Cu6SnGe in P-6m2; r2SCAN; Cu 3d PDOS per atom integrated over occupied states: 9.8; centre of gravity of the occupied Cu 3d states with respect to the Fermi energy: -3.36 eV; Sn 5s PDOS per atom integrated over occupied states: 1.5; centre of gravity of the occupied Sn 5s states with respect to the Fermi energy: -8.30 eV; Sn 5p PDOS per atom integrated over occupied states: 3.4; centre of gravity of the occupied Sn 5p states with respect to the Fermi energy: -4.12 eV
Cs3Bi7Se12 (cesium bismuth selenide) in Cm; r2SCAN+rVV10; Cs 5p PDOS per atom integrated over occupied states: 6.0; band center ε_5p − E_VBM of occupied Cs states: -8.63 eV; Bi 6s PDOS per atom integrated over occupied states: 2.0; band center ε_6s − E_VBM of occupied Bi states: -10.38 eV; Bi 6p PDOS per atom integrated over occupied states: 2.3; Se 4p PDOS per atom integrated over occupied states: 4.7
Pd8BiP2 (palladium bismuth phosphide) in C2/m; r2SCAN; P 3p PDOS per atom integrated over occupied states: 3.5; centre of gravity of the occupied P 3p states with respect to the Fermi energy: -5.51 eV
Sc4GeAs3 in Pm-3m; r2SCAN; As 4s PDOS per atom integrated over occupied states: 1.6; centre of gravity of the occupied As 4s states with respect to the Fermi energy: -10.38 eV; As 4p PDOS per atom integrated over occupied states: 4.0; centre of gravity of the occupied As 4p states with respect to the Fermi energy: -2.28 eV
Gd2Si2O7 in P21/c; r2SCAN; O 2p PDOS per atom integrated over occupied states: 5.1; band center ε_2p − E_VBM of occupied O states: -2.19 eV
Sc5TiZn4 in P4/mmm; r2SCAN; Sc 3d PDOS per atom integrated over occupied states: 2.1; centre of gravity of the occupied Sc 3d states with respect to the Fermi energy: -1.42 eV; Ti 3d PDOS per atom integrated over occupied states: 2.9; centre of gravity of the occupied Ti 3d states with respect to the Fermi energy: -0.82 eV; Zn 3d PDOS per atom integrated over occupied states: 9.9; centre of gravity of the occupied Zn 3d states with respect to the Fermi energy: -7.23 eV
La-Ni-Ir compound La8NiIr5 in I-4; r2SCAN; La 5d PDOS per atom integrated over occupied states: 2.1; centre of gravity of the occupied La 5d states with respect to the Fermi energy: -2.38 eV; La 4f PDOS per atom integrated over occupied states: 0.2; centre of gravity of the occupied La 4f states with respect to the Fermi energy: -1.95 eV; Ni 3d PDOS per atom integrated over occupied states: 8.9; centre of gravity of the occupied Ni 3d states with respect to the Fermi energy: -1.53 eV
K5US5 (potassium uranium sulfide) in C2/m; r2SCAN+rVV10; K 3p PDOS per atom integrated over occupied states: 6.0; band center ε_3p − E_VBM of occupied K states: -13.23 eV; U 6d PDOS per atom integrated over occupied states: 2.6; U 5f PDOS per atom integrated over occupied states: 2.8; band center ε_5f − E_VBM of occupied U states: -0.70 eV; S 3p PDOS per atom integrated over occupied states: 4.9
RbSeS4 in P-1; r2SCAN+rVV10; Rb 4p PDOS per atom integrated over occupied states: 6.0; band center ε_4p − E_VBM of occupied Rb states: -11.08 eV; Se 4p PDOS per atom integrated over occupied states: 3.9; band center ε_4p − E_VBM of occupied Se states: -4.04 eV; S 3p PDOS per atom integrated over occupied states: 4.3; band center ε_3p − E_VBM of occupied S states: -3.75 eV
C17H12F4O in P-1; r2SCAN+rVV10; C 2p PDOS per atom integrated over occupied states: 2.7; band center ε_2p − E_VBM of occupied C states: -5.18 eV; H 1s PDOS per atom integrated over occupied states: 0.7; band center ε_1s − E_VBM of occupied H states: -5.38 eV; O 2p PDOS per atom integrated over occupied states: 4.3; band center ε_2p − E_VBM of occupied O states: -4.56 eV
CuZnAuF6 (copper zinc gold fluoride) in C2/c; r2SCAN; Cu 3d PDOS per atom integrated over occupied states: 9.1; band center ε_3d − E_VBM of occupied Cu states: -1.82 eV; Zn 3d PDOS per atom integrated over occupied states: 9.9; band center ε_3d − E_VBM of occupied Zn states: -4.34 eV; Au 5d PDOS per atom integrated over occupied states: 9.2; band center ε_5d − E_VBM of occupied Au states: -2.23 eV
Y-Ga-Bi compound Y10Ga3Bi3 in P-62m; r2SCAN; Bi 6s PDOS per atom integrated over occupied states: 1.6; centre of gravity of the occupied Bi 6s states with respect to the Fermi energy: -11.57 eV; Bi 6p PDOS per atom integrated over occupied states: 3.7; centre of gravity of the occupied Bi 6p states with respect to the Fermi energy: -3.14 eV
C16H11N3O2 in P-1; r2SCAN+rVV10; N 2p PDOS per atom integrated over occupied states: 3.1; band center ε_2p − E_VBM of occupied N states: -4.83 eV
RaSrO2 (radium strontium oxide) in R-3m; r2SCAN; O 2p PDOS per atom integrated over occupied states: 5.4; band center ε_2p − E_VBM of occupied O states: -0.74 eV
Y4PdS2 (yttrium palladium sulfide) in Cmcm; r2SCAN; Y 4d PDOS per atom integrated over occupied states: 2.0; centre of gravity of the occupied Y 4d states with respect to the Fermi energy: -2.43 eV; Pd 4d PDOS per atom integrated over occupied states: 9.2; centre of gravity of the occupied Pd 4d states with respect to the Fermi energy: -3.28 eV; S 3p PDOS per atom integrated over occupied states: 4.6; centre of gravity of the occupied S 3p states with respect to the Fermi energy: -5.17 eV
C7H8O3 in P21/c; r2SCAN+rVV10; C 2p PDOS per atom integrated over occupied states: 2.7; band center ε_2p − E_VBM of occupied C states: -4.50 eV; H 1s PDOS per atom integrated over occupied states: 0.7; band center ε_1s − E_VBM of occupied H states: -5.52 eV; O 2p PDOS per atom integrated over occupied states: 4.6; band center ε_2p − E_VBM of occupied O states: -3.87 eV
Sc-Cr-Ru-Ga compound ScCrRu4Ga2 in P4/mmm; r2SCAN; Sc 3d PDOS per atom integrated over occupied states: 1.9; centre of gravity of the occupied Sc 3d states with respect to the Fermi energy: -2.17 eV; Cr 3d PDOS per atom integrated over occupied states: 4.8; centre of gravity of the occupied Cr 3d states with respect to the Fermi energy: -2.65 eV; Ru 4d PDOS per atom integrated over occupied states: 7.4; centre of gravity of the occupied Ru 4d states with respect to the Fermi energy: -2.22 eV
Hf-Pt-Ag compound Hf2Pt9Ag in P4/mmm; r2SCAN; Hf 5d PDOS per atom integrated over occupied states: 2.9; centre of gravity of the occupied Hf 5d states with respect to the Fermi energy: -3.83 eV; Pt 5d PDOS per atom integrated over occupied states: 9.0; centre of gravity of the occupied Pt 5d states with respect to the Fermi energy: -3.40 eV; Ag 4d PDOS per atom integrated over occupied states: 9.8; centre of gravity of the occupied Ag 4d states with respect to the Fermi energy: -4.26 eV
AgSeO3 in P-1; r2SCAN+rVV10; Ag 4d PDOS per atom integrated over occupied states: 9.5; band center ε_4d − E_VBM of occupied Ag states: -2.81 eV; Se 4p PDOS per atom integrated over occupied states: 2.1; band center ε_4p − E_VBM of occupied Se states: -5.12 eV; O 2p PDOS per atom integrated over occupied states: 4.9; band center ε_2p − E_VBM of occupied O states: -3.34 eV
PdSbO4 in P2/c; r2SCAN; O 2p PDOS per atom integrated over occupied states: 5.0; band center ε_2p − E_VBM of occupied O states: -4.32 eV
La-Y compound LaY8 in Fmm2; r2SCAN; La 5d PDOS per atom integrated over occupied states: 2.6; centre of gravity of the occupied La 5d states with respect to the Fermi energy: -1.00 eV; La 4f PDOS per atom integrated over occupied states: 0.1; centre of gravity of the occupied La 4f states with respect to the Fermi energy: -0.59 eV; Y 4d PDOS per atom integrated over occupied states: 2.0; centre of gravity of the occupied Y 4d states with respect to the Fermi energy: -0.92 eV
Mn-Cu compound MnCu5 in Cmmm; r2SCAN; Mn 3d PDOS per atom integrated over occupied states: 5.6; centre of gravity of the occupied Mn 3d states with respect to the Fermi energy: -3.38 eV; Cu 3d PDOS per atom integrated over occupied states: 9.8; centre of gravity of the occupied Cu 3d states with respect to the Fermi energy: -3.19 eV
NaAcOBr2 in P4/nmm; r2SCAN+rVV10; Ac 6d PDOS per atom integrated over occupied states: 1.2; band center ε_6d − E_VBM of occupied Ac states: -1.87 eV; Ac 5f PDOS per atom integrated over occupied states: 0.4; band center ε_5f − E_VBM of occupied Ac states: -1.26 eV; O 2p PDOS per atom integrated over occupied states: 4.6; band center ε_2p − E_VBM of occupied O states: -1.15 eV
Cs2Cu3MnF12 (cesium copper manganese fluoride) in R-3m; r2SCAN+U; Cs 5p PDOS per atom integrated over occupied states: 6.0; band center ε_5p − E_VBM of occupied Cs states: -5.56 eV; Cu 3d PDOS per atom integrated over occupied states: 9.1; band center ε_3d − E_VBM of occupied Cu states: -2.53 eV; Mn 3d PDOS per atom integrated over occupied states: 4.6; band center ε_3d − E_VBM of occupied Mn states: -4.37 eV